At the SevenNet-l3i5+D3(BJ) (machine-learned potential) level, BiOsBa2O6 (R-3, rhombohedral) (at 3 GPa) (remark: not the ground state) shows a lowest optical phonon at the zone centre (negative if imaginary) of 52.92 cm⁻¹.
According to r2SCAN, BaSi6N8O (Imm2) (at 6 GPa) has a lowest optical phonon at the zone centre (negative if imaginary) of 79.25 cm⁻¹, a mean electronic relative permittivity of 3.973 and a long-wavelength refractive index (mean over directions) of 1.993.
According to PBEsol, CoNbTiSi2 (I-4m2, tetragonal) (at 5 GPa) has a lowest optical phonon at the zone centre (negative if imaginary) of 63.83 cm⁻¹.
According to BEEF-vdW, K2BeO2 (I4/mmm) has a lowest optical phonon at the zone centre (negative if imaginary) of 84.65 cm⁻¹.
According to HISS, WHf (Fd-3m, cubic) has a lowest optical phonon at the zone centre (negative if imaginary) of 107.0 cm⁻¹.
According to PBEsol, Pb2SnSTe2 (P3m1) (-1.6% biaxial strain in the (0001) plane) has a lowest optical phonon at the zone centre (negative if imaginary) of 44.92 cm⁻¹.
At the PBEsol level, AlMgSr2 (P4mm, tetragonal) shows a lowest optical phonon at the zone centre (negative if imaginary) of 55.16 cm⁻¹.
According to r2SCAN+D3(BJ)-ATM, Cd2Ta2O7 (cadmium pyrotantalate) (Fd-3m, cubic) has a lowest optical phonon at the zone centre (negative if imaginary) of 44.82 cm⁻¹, a mean electronic relative permittivity of 5.165, a long-wavelength refractive index (mean over directions) of 2.273 and a birefringence (extraordinary less ordinary index) of 0.000.
According to PET-OMat-S (machine-learned potential), Al2CuAg (R3m, rhombohedral) has a lowest optical phonon at the zone centre (negative if imaginary) of 83.22 cm⁻¹.
At the r2SCAN level, GaGd3O (Pm-3m, cubic) (-2.4% uniaxial strain along [001]) (remark: not the ground state) shows a lowest optical phonon at the zone centre (negative if imaginary) of 83.09 cm⁻¹.
At the r2SCAN+rVV10 level, Mo4S3SeTe4 (P3m1, trigonal) (-0.8% biaxial strain in the (0001) plane) shows a lowest optical phonon at the zone centre (negative if imaginary) of 15.87 cm⁻¹.
According to MACE-MPA-0 (machine-learned potential), AlWO4 (Cmmm, orthorhombic) (+2.4% biaxial strain in the (010) plane) (remark: doubtful: it relaxed to a cell whose proportions differ from the given one's by over 8%) has a lowest optical phonon at the zone centre (negative if imaginary) of 75.72 cm⁻¹.
At the EAM (force field) level, NiMo5 (Cmmm) shows a lowest optical phonon at the zone centre (negative if imaginary) of 148.7 cm⁻¹.
At the r2SCAN level, NaKCsSb (P-3m1, trigonal) (-4.5% uniaxial strain along [11-20], other dimensions held) shows a lowest optical phonon at the zone centre (negative if imaginary) of 36.40 cm⁻¹.
According to r2SCAN, PbHf3O8 (Immm, orthorhombic) (-1% biaxial strain in the (001) plane) has a lowest optical phonon at the zone centre (negative if imaginary) of 54.22 cm⁻¹, a mean electronic relative permittivity of 4.711 and a long-wavelength refractive index (mean over directions) of 2.170.
At the HSE06 level, In2Mg2Sr (I4/mmm, tetragonal) shows a lowest optical phonon at the zone centre (negative if imaginary) of 53.51 cm⁻¹.